Calculated properties

[HSE06+SOC] ordered GeSe0.2S0.8 [C2/m]: intrinsic conductivity per unit relaxation time (σ/τ) at T = 300 K = 0.10 ×10¹⁸ per Ω m s, intrinsic conductivity per unit relaxation time (σ/τ) at T = 600 K = 1.1 ×10¹⁸ per Ω m s, intrinsic conductivity per unit relaxation time (σ/τ) at T = 900 K = 3.4 ×10¹⁸ per Ω m s
[r2SCAN+SOC] Ba2TiSe3S [Immm] (remark: The undoped crystal's own electrons and holes change the coefficient by 10 μV/K or more up to 10²⁰ per cm³ at 300 K, up to 10²⁰ at 600 K and up to 10²¹ at 900 K, and the second set's often at heavier doping and lower temperature too. Those values, of which some even have their sign reversed, hang on the gap, and on giving electrons and holes the same relaxation time. r2SCAN usually makes a gap too narrow. HSE06 gives these bands a gap of 0.36 eV): intrinsic conductivity per unit relaxation time (σ/τ) at T = 300 K = 2.7 ×10¹⁸ per Ω m s, intrinsic conductivity per unit relaxation time (σ/τ) at T = 600 K = 6.5 ×10¹⁸ per Ω m s, intrinsic conductivity per unit relaxation time (σ/τ) at T = 900 K = 10 ×10¹⁸ per Ω m s
[r2SCAN+SOC] SbS2 [C2/m]: σ/τ (undoped, best-conducting axis, 600 K) = 5.9e-05 ×10¹⁸ per Ω m s, σ/τ (undoped, best-conducting axis, 900 K) = 0.0073 ×10¹⁸ per Ω m s, σ2/τ (undoped, 600 K) = 3.9e-05 ×10¹⁸ per Ω m s, σ2/τ (undoped, 900 K) = 0.0046 ×10¹⁸ per Ω m s, undoped electrical conductivity normalised by relaxation time τ (third principal axis, 600 K) = 5.5e-06 ×10¹⁸ per Ω m s, undoped electrical conductivity normalised by relaxation time τ (third principal axis, 900 K) = 0.00069 ×10¹⁸ per Ω m s
[HSE06+SOC] K3AuGe4 [Pmmn]: intrinsic conductivity per unit relaxation time (σ/τ) at T = 600 K = 0.00022 ×10¹⁸ per Ω m s, intrinsic conductivity per unit relaxation time (σ/τ) at T = 900 K = 0.015 ×10¹⁸ per Ω m s
[r2SCAN+SOC] Bi2Te3 [Fmm2] (remark: The undoped crystal's own electrons and holes change the coefficient by 10 μV/K or more up to 10¹⁹ per cm³ at 300 K, up to 10²⁰ at 600 K and up to 10²⁰ at 900 K, and the second set's often at heavier doping and lower temperature too. Those values, of which some even have their sign reversed, hang on the gap, and on giving electrons and holes the same relaxation time. r2SCAN usually makes a gap too narrow. HSE06 gives these bands a gap of 0.17 eV): intrinsic conductivity per unit relaxation time (σ/τ) at T = 300 K = 0.19 ×10¹⁸ per Ω m s, intrinsic conductivity per unit relaxation time (σ/τ) at T = 600 K = 1.9 ×10¹⁸ per Ω m s, intrinsic conductivity per unit relaxation time (σ/τ) at T = 900 K = 4.8 ×10¹⁸ per Ω m s
[r2SCAN+SOC] BaMoON2 [C2221] (remark: The undoped crystal's own electrons and holes change the coefficient by 10 μV/K or more up to 10¹⁸ per cm³ at 900 K, and the second set's often at heavier doping and lower temperature too. Those values hang on the gap, and on giving electrons and holes the same relaxation time. r2SCAN usually makes a gap too narrow. HSE06 gives these bands a gap of 1.85 eV): intrinsic conductivity per unit relaxation time (σ/τ) at T = 600 K = 5.4e-05 ×10¹⁸ per Ω m s, intrinsic conductivity per unit relaxation time (σ/τ) at T = 900 K = 0.0052 ×10¹⁸ per Ω m s
[HSE06+SOC] YAgSn [P63mc]: intrinsic conductivity per unit relaxation time (σ/τ) at T = 300 K = 73 ×10¹⁸ per Ω m s, intrinsic conductivity per unit relaxation time (σ/τ) at T = 600 K = 73 ×10¹⁸ per Ω m s, intrinsic conductivity per unit relaxation time (σ/τ) at T = 900 K = 74 ×10¹⁸ per Ω m s
[r2SCAN+SOC] BaCa2Bi2 [P-3m1] (remark: The undoped crystal's own electrons and holes change the coefficient by 10 μV/K or more up to 10¹⁸ per cm³ at 900 K, and the second set's often at heavier doping and lower temperature too. Those values hang on the gap, and on giving electrons and holes the same relaxation time. r2SCAN usually makes a gap too narrow. HSE06 gives these bands a gap of 1.18 eV): intrinsic σ/τ along the a axis at 600 K = 0.00029 ×10¹⁸ per Ω m s, intrinsic σ/τ along the a axis at 900 K = 0.019 ×10¹⁸ per Ω m s, undoped electrical conductivity over relaxation time along the c axis at 600 K = 0.00022 ×10¹⁸ per Ω m s, undoped electrical conductivity over relaxation time along the c axis at 900 K = 0.012 ×10¹⁸ per Ω m s
[r2SCAN+SOC] YNbPt2Sn2 [Pmn21] (remark: The undoped crystal's own electrons and holes change the coefficient by 10 μV/K or more up to 10¹⁸ per cm³ at 600 K and up to 10¹⁹ at 900 K, and the second set's often at heavier doping and lower temperature too. Those values, of which some even have their sign reversed, hang on the gap, and on giving electrons and holes the same relaxation time. HSE06 gives these bands a gap of 0.93 eV): intrinsic conductivity per unit relaxation time (σ/τ) at T = 300 K = 1.2e-05 ×10¹⁸ per Ω m s, intrinsic conductivity per unit relaxation time (σ/τ) at T = 600 K = 0.015 ×10¹⁸ per Ω m s, intrinsic conductivity per unit relaxation time (σ/τ) at T = 900 K = 0.20 ×10¹⁸ per Ω m s
[r2SCAN+SOC] CdIn4P4S [R3m] (remark: The undoped crystal's own electrons and holes change the coefficient by 10 μV/K or more up to 10¹⁸ per cm³ at 900 K, and the second set's often at heavier doping and lower temperature too. Those values hang on the gap, and on giving electrons and holes the same relaxation time. r2SCAN usually makes a gap too narrow. HSE06 gives these bands a gap of 1.28 eV): intrinsic σ/τ along the a axis at 600 K = 0.00045 ×10¹⁸ per Ω m s, intrinsic σ/τ along the a axis at 900 K = 0.016 ×10¹⁸ per Ω m s, undoped electrical conductivity over relaxation time along the c axis at 600 K = 0.00037 ×10¹⁸ per Ω m s, undoped electrical conductivity over relaxation time along the c axis at 900 K = 0.013 ×10¹⁸ per Ω m s
[r2SCAN+SOC] BiAsS3 [Pnma] (remark: The undoped crystal's own electrons and holes change the coefficient by 10 μV/K or more up to 10¹⁹ per cm³ at 900 K, and the second set's often at heavier doping and lower temperature too. Those values hang on the gap, and on giving electrons and holes the same relaxation time. r2SCAN usually makes a gap too narrow. HSE06 gives these bands a gap of 1.29 eV): intrinsic conductivity per unit relaxation time (σ/τ) at T = 600 K = 0.0015 ×10¹⁸ per Ω m s, intrinsic conductivity per unit relaxation time (σ/τ) at T = 900 K = 0.049 ×10¹⁸ per Ω m s
[r2SCAN+SOC] InGa2N3 [Cc] (remark: The undoped crystal's own electrons and holes change the coefficient by 10 μV/K or more up to 10¹⁸ per cm³ at 900 K, and the second set's often at heavier doping and lower temperature too. Those values hang on the gap, and on giving electrons and holes the same relaxation time. r2SCAN usually makes a gap too narrow. HSE06 gives these bands a gap of 1.92 eV): intrinsic conductivity per unit relaxation time (σ/τ) at T = 900 K = 0.0071 ×10¹⁸ per Ω m s
[HSE06+SOC] TaP [I41md]: intrinsic conductivity per unit relaxation time (σ/τ) at T = 300 K = 18 ×10¹⁸ per Ω m s, intrinsic conductivity per unit relaxation time (σ/τ) at T = 600 K = 29 ×10¹⁸ per Ω m s, intrinsic conductivity per unit relaxation time (σ/τ) at T = 900 K = 41 ×10¹⁸ per Ω m s
[r2SCAN+SOC] ZnWN2 [P63mc] (remark: The undoped crystal's own electrons and holes change the coefficient by 10 μV/K or more up to 10¹⁹ per cm³ at 300 K, up to 10²⁰ at 600 K and up to 10²⁰ at 900 K, and the second set's often at heavier doping and lower temperature too. Those values, of which some even have their sign reversed, hang on the overlap, and on giving electrons and holes the same relaxation time. r2SCAN can close a real gap. HSE06 gives these bands a gap of 0.35 eV): intrinsic conductivity per unit relaxation time (σ/τ) at T = 300 K = 3.3 ×10¹⁸ per Ω m s, intrinsic conductivity per unit relaxation time (σ/τ) at T = 600 K = 6.5 ×10¹⁸ per Ω m s, intrinsic conductivity per unit relaxation time (σ/τ) at T = 900 K = 11 ×10¹⁸ per Ω m s
[r2SCAN+SOC] cementite-type Pd3Si (remark: The undoped crystal's own electrons and holes change the coefficient by 10 μV/K or more up to 10²¹ per cm³ at 300 K, up to 10²¹ at 600 K and up to 10²¹ at 900 K, and the second set's often at heavier doping and lower temperature too. Those values, of which some even have their sign reversed, hang on the overlap, and on giving electrons and holes the same relaxation time): undoped electrical conductivity over relaxation time along the c axis at 300 K = 130 ×10¹⁸ per Ω m s, undoped electrical conductivity over relaxation time along the c axis at 600 K = 130 ×10¹⁸ per Ω m s, undoped electrical conductivity over relaxation time along the c axis at 900 K = 140 ×10¹⁸ per Ω m s
[HSE06+SOC] Bi4SnS7 [P-3m1]: intrinsic σ/τ along the a axis at 300 K = 0.00037 ×10¹⁸ per Ω m s, intrinsic σ/τ along the a axis at 600 K = 0.12 ×10¹⁸ per Ω m s, intrinsic σ/τ along the a axis at 900 K = 0.90 ×10¹⁸ per Ω m s
[r2SCAN+SOC] YIr4B4 [P42/n] (remark: The undoped crystal's own electrons and holes change the coefficient by 10 μV/K or more up to 10²¹ per cm³ at 300 K, up to 10²¹ at 600 K and up to 10²¹ at 900 K, and the second set's often at heavier doping and lower temperature too. Those values hang on the overlap, and on giving electrons and holes the same relaxation time. r2SCAN can close a real gap. HSE06 gives these bands no gap): intrinsic σ/τ along the a axis at 300 K = 46 ×10¹⁸ per Ω m s, intrinsic σ/τ along the a axis at 600 K = 46 ×10¹⁸ per Ω m s, intrinsic σ/τ along the a axis at 900 K = 47 ×10¹⁸ per Ω m s, undoped electrical conductivity over relaxation time along the c axis at 300 K = 210 ×10¹⁸ per Ω m s, undoped electrical conductivity over relaxation time along the c axis at 600 K = 200 ×10¹⁸ per Ω m s, undoped electrical conductivity over relaxation time along the c axis at 900 K = 200 ×10¹⁸ per Ω m s
[HSE06+SOC] HgSnS [P21/m]: σ/τ (undoped, best-conducting axis, 300 K) = 35 ×10¹⁸ per Ω m s, σ/τ (undoped, best-conducting axis, 600 K) = 46 ×10¹⁸ per Ω m s, σ/τ (undoped, best-conducting axis, 900 K) = 62 ×10¹⁸ per Ω m s, σ2/τ (undoped, 300 K) = 12 ×10¹⁸ per Ω m s, σ2/τ (undoped, 600 K) = 14 ×10¹⁸ per Ω m s, σ2/τ (undoped, 900 K) = 19 ×10¹⁸ per Ω m s
[r2SCAN+SOC] Pd(AsF6)2 [P-1] (remark: The undoped crystal's own electrons and holes change the coefficient by 10 μV/K or more up to 10¹⁹ per cm³ at 600 K and up to 10²⁰ at 900 K, and the second set's often at heavier doping and lower temperature too. Those values, of which some even have their sign reversed, hang on the gap, and on giving electrons and holes the same relaxation time. r2SCAN usually makes a gap too narrow. HSE06 gives these bands a gap of 2.97 eV; The holes are so heavy that they may hop rather than move in bands, which the calculation assumes): σ/τ (undoped, best-conducting axis, 600 K) = 0.0031 ×10¹⁸ per Ω m s, σ/τ (undoped, best-conducting axis, 900 K) = 0.079 ×10¹⁸ per Ω m s, σ2/τ (undoped, 600 K) = 0.00026 ×10¹⁸ per Ω m s, σ2/τ (undoped, 900 K) = 0.0052 ×10¹⁸ per Ω m s, undoped electrical conductivity normalised by relaxation time τ (third principal axis, 600 K) = 4.3e-05 ×10¹⁸ per Ω m s, undoped electrical conductivity normalised by relaxation time τ (third principal axis, 900 K) = 0.00079 ×10¹⁸ per Ω m s
[r2SCAN+SOC] alpha-Ta2C (remark: The undoped crystal's own electrons and holes change the coefficient by 10 μV/K or more up to 10²¹ per cm³ at 300 K, up to 10²¹ at 600 K and up to 10²¹ at 900 K, and the second set's often at heavier doping and lower temperature too. Those values, of which some even have their sign reversed, hang on the overlap, and on giving electrons and holes the same relaxation time. r2SCAN can close a real gap. HSE06 gives these bands no gap): intrinsic conductivity per unit relaxation time (σ/τ) at T = 300 K = 180 ×10¹⁸ per Ω m s, intrinsic conductivity per unit relaxation time (σ/τ) at T = 600 K = 180 ×10¹⁸ per Ω m s, intrinsic conductivity per unit relaxation time (σ/τ) at T = 900 K = 190 ×10¹⁸ per Ω m s
[HSE06+SOC] RbInTe2 [I4/mcm]: intrinsic σ/τ along the a axis at 900 K = 0.00025 ×10¹⁸ per Ω m s, undoped electrical conductivity over relaxation time along the c axis at 900 K = 0.00037 ×10¹⁸ per Ω m s
[r2SCAN+SOC] La2CuS4 [P21/c]: σ/τ (undoped, best-conducting axis, 900 K) = 0.00016 ×10¹⁸ per Ω m s, σ2/τ (undoped, 900 K) = 0.00012 ×10¹⁸ per Ω m s, undoped electrical conductivity normalised by relaxation time τ (third principal axis, 900 K) = 5.2e-05 ×10¹⁸ per Ω m s
[HSE06+SOC] Sr3Bi2 [R-3]: intrinsic conductivity per unit relaxation time (σ/τ) at T = 300 K = 0.020 ×10¹⁸ per Ω m s, intrinsic conductivity per unit relaxation time (σ/τ) at T = 600 K = 0.41 ×10¹⁸ per Ω m s, intrinsic conductivity per unit relaxation time (σ/τ) at T = 900 K = 1.4 ×10¹⁸ per Ω m s
[HSE06+SOC] half-Heusler ScNiBi: intrinsic conductivity per unit relaxation time (σ/τ) at T = 300 K = 0.12 ×10¹⁸ per Ω m s, intrinsic conductivity per unit relaxation time (σ/τ) at T = 600 K = 1.7 ×10¹⁸ per Ω m s, intrinsic conductivity per unit relaxation time (σ/τ) at T = 900 K = 5.2 ×10¹⁸ per Ω m s